DFT results

Sc8P3NS3 (R-3m)
functional: DFT-r2SCAN
N_3d(E$_F$) of Sc in states/(eV·Sc atom): 0.83
N_3p(E$_F$) of P in states/(eV·P atom): 0.086
N_2p(E$_F$) of N in states/(eV·N atom): 0.025
N_3p(E$_F$) of S in states/(eV·S atom): 0.067

HgGeCl$_6$ (R$\bar{3}$)
functional: PET-MAD-S 1.6+D3(BJ) (machine-learned potential)
lowest optical-branch frequency at the BZ center (negative for an imaginary mode): 34.89 cm-1

DyHCl2 (P21/m)
functional: r2SCAN+rVV10
compression modulus: 25 GPa

FrCu2BrCl2 (P21/m)
functional: r2SCAN+rVV10
calculated band gap: 2.01 eV

Ce2Cs2S6U (No. 12)
functional: r2SCAN+rVV10
distance to the convex hull: 24 meV/atom
cohesive energy per atom: 5.19 eV/atom
ρ: 4.41 g/cm^3
formation energy with SOC: -2.032 eV/atom

YSc4N5 (I4/m)
functional: DFT-r2SCAN
compression modulus: 199 GPa

Rb$_2$Pd$_3$Se$_4$ (Fmmm), cell parameters taken from Cs$_2$Pd$_3$Se$_4$
functional: DFT-HSE06
lowest optical-branch frequency at the BZ center (negative for an imaginary mode): 31.90 cm-1

ZnSe (001) covered by AuCu$_3$
functional: DFT-r2SCAN
specific interface energy γ$_i$: 1.05 J/m^2

amorphous Ge$_{0.58}$Si$_{0.42}$O$_x$
functional: r2SCAN+rVV10
remark: a learned potential made the glass
high-frequency dielectric constant ε$_∞$: 2.39
zero-frequency dielectric constant: 4.73

Y$_3$Rh$_8$Ga$_3$ (Pm$\bar{3}$m)
functional: DFT-r2SCAN
volume per atom: 17.6 Å^3/atom

BaZnOS (Cmcm)
functional: DFT-r2SCAN
constant-volume specific heat (Cv, 298 K): 0.359 J/g·K

BaCaTi$_2$O$_6$ (Amm2)
functional: DFT-r2SCAN
valence-band separation E$_{v1}$ − E$_{v2}$: 0.61 eV

SnSb$_4$Te$_7$ (P$\bar{3}$m1)
functional: DFT-HSE06
calculated band gap: 0.42 eV

YScB$_{12}$ (P4/mmm)
functional: DFT-r2SCAN
ρλ figure of merit along the worst transport axis: 20.4 ×10⁻¹⁶ Ω m²

Yb(H$_2$PO$_2$)$_3$ (C2/m)
functional: r2SCAN+rVV10
distance to the convex hull: 62 meV/atom
cohesive energy per atom: 4.29 eV/atom
ρ: 3.15 g/cm^3
formation energy with SOC: -1.546 eV/atom

SrAg$_5$In$_7$ (Imm2)
functional: r2SCAN+rVV10
compression modulus: 68 GPa